Simulation summary

At the r2SCAN level, GdCu6 [Pnma, #62] shows a per-atom electron population of the occupied Gd(5d) states of 2.5, a DOS-weighted average of E − E_F over occupied Gd 5d states of -2.83 eV, a per-atom electron population of the occupied Gd(4f) states of 7.1, a DOS-weighted average of E − E_F over occupied Gd 4f states of -5.25 eV, a per-atom electron population of the occupied Cu(3d) states of 9.8 and a DOS-weighted average of E − E_F over occupied Cu 3d states of -3.09 eV.